First-principles data

Ba6Sb2PN [No. 14] | r²SCAN+rVV10 | average QTAIM charge of Ba 1.26 e | average QTAIM charge of Sb -1.89 e | average QTAIM charge of P -1.90 e | average QTAIM charge of N -1.90 e